| Formula | Functional | Remark | Result |
|---|---|---|---|
| largely disordered Ba3Nb on an amorphous ZrO2 substrate, with 4.5 O/nm² at the interface | r2SCAN with HSE06 band edges | a learned potential made the glass; doubtful | φBp 4.385 eV |
| crystalline Nb3Zn on an amorphous ZrO2 substrate | r2SCAN with HSE06 band edges | a learned potential made the glass; doubtful | φBp 4.138 eV |
| LaZr on an amorphous HfO2 substrate | r2SCAN with HSE06 band edges | a learned potential made the glass; doubtful | φBp 4.607 eV |
| crystalline Ru3Pt on amorphous Al2O3 with 4.5 O/nm² between them | r2SCAN with HSE06 band edges | a learned potential made the glass; doubtful | φBp 2.737 eV |
| La3Mg on an amorphous HfO2 substrate | r2SCAN with HSE06 band edges | a learned potential made the glass; doubtful | φBp 4.55 eV |
| crystalline HfTa on an amorphous ZrO2 substrate, with 2 O/nm² at the interface | r2SCAN with HSE06 band edges | a learned potential made the glass; doubtful | φBp 4.191 eV |
| P63/mcm Ti5Si3(10-10) on I-43d Bi4Ge3O12(110) | r2SCAN+rVV10 with HSE06 band edges | this method failed a lab check: a barrier's change between two metals on one substrate | φBp 3.06 eV |
| Ca3Ru on an amorphous ZrO2 substrate | r2SCAN with HSE06 band edges | a learned potential made the glass; doubtful | φBp 4.411 eV |
| crystalline Ta3MoN4 on amorphous HfSiO4 | r2SCAN with HSE06 band edges | a learned potential made the glass; doubtful | φBp 3.316 eV |
| Nb3Bi on an amorphous ZrO2 substrate | r2SCAN with HSE06 band edges | a learned potential made the glass; doubtful | φBp 3.77 eV |
| FeMo on an amorphous ZrO2 substrate | r2SCAN with HSE06 band edges | a learned potential made the glass; doubtful | φBp 3.799 eV |
| 4H-SiC channel with an amorphous Sm0.9Ti0.1O1.33N0.15 dielectric | r2SCAN with hybrid band edges | a learned potential made the glass; 4f levels left out | hole injection barrier 1.15 eV |
| crystalline V3NbC4 on an amorphous HfO2 substrate, with 2 O/nm² at the interface | r2SCAN with HSE06 band edges | a learned potential made the glass; doubtful | φBp 3.117 eV |
| FeZn on an amorphous ZrO2 substrate | r2SCAN with HSE06 band edges | a learned potential made the glass; doubtful | φBp 4.072 eV |
| largely disordered Re3Ca on an amorphous HfSiO4 substrate | r2SCAN with HSE06 band edges | a learned potential made the glass; doubtful | φBp 4.882 eV |
| GaN channel with an amorphous Si0.5Y0.5O1.07N0.46 dielectric | r2SCAN with hybrid band edges | a learned potential made the glass | hole injection barrier 0.078 eV |